We ran DFT-r2SCAN on iron orthotantalate (FeTaO<sub>4</sub>) (Pca2<sub>1</sub>) and found that its cell volume (Z = 4) is 264.7 Å³ and its volume per atom is 11.03 Å³. When Ta7Rh21Pt12 (P-6m2) is calculated with DFT-PBEsol, the cell volume (40 atoms) is 579.2 Å³. We ran DFT-r2SCAN on Li2Pt (P6/mmm) and found that its cell volume is 40.05 Å³ and its number of formula units Z is 1. When Cd<sub>2</sub>GeSiAsP<sub>3</sub> (P1) is calculated with PET-OMAD-S (machine-learned potential), the cell volume (8 atoms) is 177.3 Å³. We ran DFT-r2SCAN on B7C4N7 (Cc) and found that its cell volume is 671.0 Å³, its number of formula units Z is 4 and its volume per atom is 9.320 Å³. We ran DFT-r2SCAN on VFePt<sub>6</sub> (P4/mmm) and found that its cell volume is 117.8 Å³, its number of formula units Z is 1 and its volume per atom is 14.73 Å³. When t-tellurium is calculated with SevenNet-0+D3(BJ) (machine-learned potential) (remark: doubtful), the cell volume (3 atoms) is 93.02 Å³. We ran r2SCAN+rVV10 on KBa<sub>4</sub>Ta<sub>3</sub>S<sub>12</sub> (P1) and found that its cell volume is 1232 Å³, its number of formula units Z is 2 and its volume per atom is 30.81 Å³. When LaIrAs (I4<sub>1</sub>md) is calculated with DFT-r2SCAN, the cell volume is 266.0 Å³ and the number of formula units Z is 4. When MnRh2Cu6 (C2/m) is calculated with SevenNet-0 (machine-learned potential), the cell volume (Z = 2) is 227.8 Å³. When Hg<sub>3</sub>Te<sub>2</sub>I<sub>2</sub> (I2<sub>1</sub>3) is calculated with rSCAN, the cell volume is 1046 Å³, the number of atoms in the cell is 28 and the volume per atom is 37.37 Å³. When TiPtSiGe (Pmn2<sub>1</sub>) is calculated with DFT-PBE, the cell volume (8 atoms) is 129.2 Å³. When Sr<sub>15</sub>PbIn<sub>16</sub>O<sub>40</sub> (P1) is calculated with r2SCANh, the cell volume (Z = 1) is 1117 Å³ and the volume per atom is 15.51 Å³. We ran SevenNet-0 (machine-learned potential) on Ca<sub>3</sub>MgNb<sub>2</sub>N<sub>6</sub> (P1) and found that its cell volume (Z = 1) is 180.1 Å³. When Mg3CdO4 (Pm-3m) is calculated with DFT-r2SCAN, the cell volume is 84.24 Å³ and the number of formula units Z is 1. When Mg6Co2In (Immm) is calculated with DFT-r2SCAN, the cell volume is 689.8 Å³ and the number of formula units Z is 4.